Computed values

CaCdH2O2F2 (Pm) by DFT-PBEsol → cell volume V (8 atoms) 93.18 Å³
Ba2FeS4 (P21/m) by r²SCAN+rVV10 → cell volume V (Z = 4) 712.6 Å³
KNi2CoO4 (Cmmm) by r²SCAN+U+rVV10 → cell volume V (Z = 2) 159.4 Å³
LiIn3 (I4/mmm) by r²SCAN+rVV10 → cell volume V (8 atoms) 180.5 Å³
Ce2Rh2In (P4/mbm) by DFT-r2SCAN → cell volume V (10 atoms) 215.7 Å³
CoFe (R-3m) by SevenNet-l3i5 (machine-learned potential) → cell volume V (hexagonal axes, Z = 6) 125.5 Å³
Pt6AgAu3Cu4 (P1) by PET-OMAD-S (machine-learned potential) → cell volume V 203.5 Å³, number of formula units Z 1, volume per atom 14.53 Å³
BaSrNi (P21/m) by r²SCAN+rVV10 → cell volume V 249.2 Å³, number of formula units Z 2
CaScIn6 (P4/mmm) by N12 → cell volume V (8 atoms) 187.4 Å³
CaB6 (Pm-3m) by MACE-MPA-0 (machine-learned potential) → cell volume V 70.41 Å³, number of atoms in the cell 7
KTlInBr3 (Imm2) by DFT-PBEsol → cell volume V 419.2 Å³, number of formula units Z 2
InGaS2 (Cm) by PET-OMAD-S+D3(BJ) (machine-learned potential) (remark: doubtful: it relaxed to a cell whose proportions differ from the given one's by over 8%) → cell volume V (8 atoms) 157.7 Å³
TiAgCuSn (F-43m) by PET-OMat-S (machine-learned potential) → cell volume V 276.1 Å³, number of formula units Z 4
Pt3CuAl2 (P4/mmm) by HSEsol+SOC → cell volume V (Z = 1) 82.03 Å³
BaCa2YPt (P4/mmm) by DFT-r2SCAN → cell volume V (5 atoms) 185.7 Å³
CoSnSi (P21/m) by DFT-PBEsol → cell volume V (Z = 2) 92.89 Å³
Y4O5 (C2/m) by r²SCAN+rVV10 → cell volume V 1914 Å³, number of formula units Z 14
CaNi2Si2 (I4/mmm) by DFT-PBE → cell volume V 155.0 Å³, number of atoms in the cell 10
Pb4Sn2Se4TeS (Amm2) by DFT-PBEsol → cell volume V 678.7 Å³, number of formula units Z 2, volume per atom 28.28 Å³
CaTl (R-3m) by DFT-PBEsol → cell volume V (hexagonal axes) 166.6 Å³, number of atoms in the cell 6
InBrI2 (Cm) by PET-OMAD-S+D3(BJ) (machine-learned potential) → cell volume V (Z = 2) 290.5 Å³, volume per atom 36.31 Å³
MgPbGeO4 (Pmc21) by DFT-PBEsol → cell volume V (14 atoms) 180.5 Å³, volume per atom 12.89 Å³
ZnSnN2 (P3m1) by DFT (LDA) → cell volume V (4 atoms) 52.66 Å³
Ir2As (Fm-3m) by DFT-r2SCAN → cell volume V 187.9 Å³, number of formula units Z 4, volume per atom 15.66 Å³
Ga4Se3S (P3m1) by PBE+D3(BJ) → cell volume V 191.7 Å³, number of atoms in the cell 8, volume per atom 23.97 Å³
BeZn4SeTe4 (Imm2) by DFT-r2SCAN → cell volume V 523.1 Å³, number of atoms in the cell 20
As2Se3 (P-3m1) by DFT (LDA) → cell volume V (5 atoms) 110.3 Å³
KLaSn2O6 (Imm2) by PBEsol+U → cell volume V 266.1 Å³, number of formula units Z 2
InPbS3 (C2/m) by r²SCAN+D3(BJ) → cell volume V 504.7 Å³, number of atoms in the cell 20, volume per atom 25.24 Å³
Sn3Te4 (R-3m) by r²SCAN+rVV10 → cell volume V (hexagonal axes, 21 atoms) 667.4 Å³
post-perovskite CaSnO3 by PBEsol+D3 → cell volume V (20 atoms) 244.0 Å³
Pb2HgSnTe4 (P4mm) by DFT-PBEsol → cell volume V (Z = 1) 249.9 Å³